Within DFT (r2SCAN), Mg<sub>7</sub>Sn (space group #187) is found to have a N(E<sub>F</sub>) including spin-orbit coupling of 0.43 per eV per atom.